{"compound": "Pt7Al2Sn", "space_group": "I4/mmm", "method": "DFT-r2SCAN", "formation energy [eV/atom]": -0.63}
{"compound": "ScRh3Zn2", "space_group": "P-3m1", "method": "DFT-r2SCAN", "formation energy [eV/atom]": -0.70}
{"compound": "m-Li2ZrO3", "experimental value": "formation enthalpy = -1757.3 kJ/mol (298 K)", "method": "r2SCAN+rVV10", "formation energy [eV/atom]": -3.00}
{"compound": "NdAlO3", "space_group": "R-3c", "experimental value": "formation enthalpy = -1794.1 kJ/mol (perovskite, 298 K)", "method": "DFT-r2SCAN", "formation energy [eV/atom]": -3.60}
{"compound": "K2CuAsBr6", "space_group": "Fm-3m", "method": "r2SCAN+rVV10", "formation energy [eV/atom]": -1.03}
{"compound": "HfWCN", "space_group": "P3m1", "method": "OFR2", "remark": "doubtful: it includes the strain energy of another functional's geometry", "formation energy [eV/atom]": -0.52}
{"compound": "ScAuGe", "space_group": "F-43m", "method": "DFT-r2SCAN", "formation energy [eV/atom]": -0.78}
{"compound": "Cs2RbHg3F12", "space_group": "C2", "method": "DFT-r2SCAN", "formation energy [eV/atom]": -1.90}
{"compound": "Li3YBr6", "space_group": "C2/c", "method": "r2SCAN+rVV10", "formation energy [eV/atom]": -1.89}
{"compound": "Ti7Bi", "space_group": "I4/mmm", "method": "DFT (LDA)", "remark": "doubtful: it includes the strain energy of another functional's geometry", "formation energy [eV/atom]": -0.03}
{"compound": "Cs2MgSnTe4", "space_group": "I-42m", "method": "DFT-r2SCAN", "formation energy [eV/atom]": -0.95}
{"compound": "antiperovskite Ti3AlC", "method": "DFT-r2SCAN", "formation energy [eV/atom]": -0.69}
{"compound": "MgZr3Pd12", "space_group": "P4/mmm", "method": "DFT-r2SCAN", "formation energy [eV/atom]": -0.78}
{"compound": "Ca5Co2Sc2O12", "space_group": "C2", "method": "r2SCAN+U", "formation energy [eV/atom]": -2.77}
{"compound": "Ca2TaHfO6", "space_group": "R3", "method": "DFT-PBEsol", "formation energy [eV/atom]": -3.13}
{"compound": "Sr3TaO5", "space_group": "P4/mmm", "method": "DFT-r2SCAN", "formation energy [eV/atom]": -2.92}
{"compound": "K2FeF5", "space_group": "Pnma", "method": "r2SCAN+U", "formation energy [eV/atom]": -2.92}
{"compound": "CsRbAg2PdTe3", "space_group": "Pbcm", "method": "r2SCAN+rVV10", "formation energy [eV/atom]": -0.60}
{"compound": "NaHfAsSe", "space_group": "R3m", "method": "DFT-r2SCAN", "formation energy [eV/atom]": -1.23}
{"compound": "YTc2", "space_group": "Pnnm", "system": "no spin", "method": "DFT-r2SCAN", "formation energy [eV/atom]": -0.15}
{"compound": "La3NiSe4", "space_group": "I-42d", "method": "DFT-r2SCAN", "formation energy [eV/atom]": -1.90}
{"compound": "BiIn2GaSe6", "space_group": "C2/c", "method": "r2SCAN+rVV10", "formation energy [eV/atom]": -0.55}
{"compound": "Sr2Au2Pb", "space_group": "Cmmm", "method": "DFT-r2SCAN", "formation energy [eV/atom]": -0.77}
{"compound": "Al2SiN3", "space_group": "Pnnm", "method": "DFT-r2SCAN", "formation energy [eV/atom]": -1.30}